DFT results

Gd substituting for Cd in triclinic Cd(CH4N2S)2(SCN)2·2H2O (P-1, #2) was studied in r2SCAN+rVV10 with HSE06 band edges, where its ZPL energy for electron capture by the 0 charge state equals 2.58 eV, its Franck-Condon shift dFC for capture of an electron by a center of charge 0 equals 2.15 eV, its ⟨ħω⟩ (e⁻ capture, initial q = 0) equals 44 meV and its classical barrier for nonradiative electron capture in the 0 charge state equals 0.02 eV.
monoclinic CsCl4F (C2/m, #12) was studied in r2SCAN+rVV10, where its distance to the convex hull equals 63 meV/atom, its cohesive energy of the solid equals 2.25 eV/atom and its density ρ equals 2.53 g/cc.
Within r2SCAN+D4, Al2S3 (R-3m) is found to have a bulk modulus B0 of 45 GPa.
Within HSE06, monoclinic AuCsO2 (C2/m, #12) is found to have a Cs-site bond length averaged over the 6 nearest neighbours of 3.056 Å.
Within r2SCAN+rVV10, rhombohedral Y3CaK3Te7 (R3m, #160) is found to have a total magnetic moment per atom of 0.0 Bohr magnetons per atom.
orthorhombic Ag5Pd4 (Immm, #71) was studied in EAM (force field), where its volume per atom equals 16 A^3/atom.
Within r2SCAN, δ-phase Hf3Lu4O12 is found to have a total magnetic moment per atom of 0.0 Bohr magnetons per atom.
Hole carriers in monoclinic C2H6BaN8O4 (C2/c, #15) was studied in r2SCAN+SOC (remark: The holes are so heavy that they may hop rather than move in bands, which the calculation assumes), where its highest power factor normalised by the relaxation time at 300 K equals 7.6 ×10¹⁰ W/(m K² s), its highest power factor normalised by the relaxation time at 600 K equals 9.3 ×10¹⁰ W/(m K² s) and its highest power factor normalised by the relaxation time at 900 K equals 9.5 ×10¹⁰ W/(m K² s).
Nd2HgO4 (C2/m) was studied in r2SCAN, where its stiffness coefficient c46 equals -4.1 GPa.
a cubic CdS(110)/monoclinic As2Se3(010) junction was studied in r2SCAN+rVV10 with HSE06 band edges, where its valence band lineup (CdS measured from As2Se3) equals -0.564 eV and its conduction band lineup (CdS measured from As2Se3) equals -0.419 eV.
rutile MnF2 (P42/mnm) was studied in PBE0, where its calculated minimum direct band gap equals 5.61 eV. Experimentally, it has a band gap of 9.0 eV (rutile).
Within r2SCAN, rhombohedral Pd4Ti3 (R-3, #148) is found to have a density of electronic states at εF of 0.80 per eV per atom.
monoclinic BiLa2O5 (P21/c, #14) was studied in HSE06+SOC, where its intrinsic σ/τ along the most conductive axis at 300 K equals 1.8 ×10¹⁸ per Ω m s, its intrinsic σ/τ along the most conductive axis at 600 K equals 12 ×10¹⁸ per Ω m s, its intrinsic σ/τ along the most conductive axis at 900 K equals 23 ×10¹⁸ per Ω m s, its relaxation-time-normalized conductivity at 300 K (undoped, second-highest principal value) equals 0.26 ×10¹⁸ per Ω m s, its relaxation-time-normalized conductivity at 600 K (undoped, second-highest principal value) equals 1.9 ×10¹⁸ per Ω m s and its relaxation-time-normalized conductivity at 900 K (undoped, second-highest principal value) equals 4.2 ×10¹⁸ per Ω m s.
trigonal Ga2Cu2LaCa (P-3m1, #164) was studied in r2SCAN, where its magnitude of CQ(La) equals 22.4 MHz, its highest zero-field quadrupole resonance frequency of the La nuclei equals 4.80 MHz, its principal EFG component Vzz at the Cu site equals 4.47 ×10²¹ V/m², its EFG asymmetry parameter η at the Cu site equals 0.00, its magnitude of CQ(Cu) equals 23.8 MHz and its highest zero-field quadrupole resonance frequency of the Cu nuclei equals 11.9 MHz.
Within r2SCAN, hexagonal lanthanum aluminum germanide (P63/mmc, #194) is found to have a principal EFG component Vzz at the Al site of -0.88 ×10²¹ V/m², an EFG asymmetry parameter η at the Al site of 0.00, a magnitude of CQ(Al) of 3.12 MHz, a highest zero-field quadrupole resonance frequency of the Al nuclei of 0.936 MHz, a principal EFG component Vzz at the Ge site of -2.75 ×10²¹ V/m² and an EFG asymmetry parameter η at the Ge site of 0.00.
monoclinic NpCuPb2O8 (C2/m, #12) was studied in r2SCAN, where its total magnetic moment per atom equals 0.0 Bohr magnetons per atom.
Within r2SCAN, Lu2O2(O2) (C2/m) (at 600 K) is found to have a lattice thermal conductivity of 9.2 W m⁻¹ K⁻¹, a kL (no isotope scattering) of 9.2 W m⁻¹ K⁻¹, a κ_lat (grain size 100 nm) of 6.4 W m⁻¹ K⁻¹, a phonon thermal diffusivity Dph of 2.9 mm²/s, a ρc_v of 3.19 MJ/(m³ K) and a mode-heat-capacity-weighted average anharmonic linewidth as a percentage of frequency of 2.7.
orthorhombic Cr2LaCaO6 (Pmn21, #31) was studied in r2SCAN+U, where its DOS effective mass md* of the conduction band equals 4.6 mₑ, its CB effective density of states at 300 K equals 2.5e+20 per cm³, its energy separation to the next conduction band of the same spin equals 0.00 eV, its hole effective mass mp* equals 8.5 mₑ, its m*_DOS,h equals 11 mₑ and its effective density of states for holes at T = 300 K equals 8.6e+20 per cm³.
NiV2O6 (C2/m) was studied in HSE06, where its largest local spin magnetic moment μ_spin equals 1.748 Bohr magnetons.
tetragonal Zr4Mg5 (I4/mmm, #139) (+2% biaxial strain in the (110) plane, other dimensions held) was studied in HSE06, where its calculated band-gap energy equals 0.0 eV.
Negative charge carriers (e⁻) in monoclinic Al2CaSiO6 (Cc, #9) was studied in HSE06+SOC, where its 900 K Seebeck coefficient when doped to 1e+18 carriers per cubic centimeter equals -529 μV K⁻¹, its 900 K Seebeck coefficient when doped to 1e+19 carriers per cubic centimeter equals -333 μV K⁻¹ and its 900 K Seebeck coefficient when doped to 1e+20 carriers per cubic centimeter equals -152 μV K⁻¹.
Within HSE06, hole carriers in M-neodymium orthoniobate is found to have a 300 K Seebeck coefficient when doped to 1e+18 carriers per cubic centimeter of 642 μV K⁻¹, a 300 K Seebeck coefficient when doped to 1e+19 carriers per cubic centimeter of 444 μV K⁻¹, a 300 K Seebeck coefficient when doped to 1e+20 carriers per cubic centimeter of 257 μV K⁻¹ and a 300 K Seebeck coefficient when doped to 1e+21 carriers per cubic centimeter of 108 μV K⁻¹.
trigonal Al3Ga2InSb6 (P3m1, #156) was studied in PBEsol, where its G_Hill equals 26.61 GPa, its Hill-averaged Young's modulus equals 67.89 GPa, its elastic tensor component C11 equals 88.96 GPa, its elastic tensor component C12 equals 35.28 GPa, its elastic tensor component C13 equals 24.92 GPa and its elastic tensor component C33 equals 105.7 GPa.
Within r2SCAN, orthorhombic Rh2YSi4 (Pnma, #62) is found to have an average partial charge on yttrium by Bader partitioning of 1.64 e, an average partial charge on rhodium by Bader partitioning of -1.39 e and an average partial charge on silicon by Bader partitioning of 0.29 e.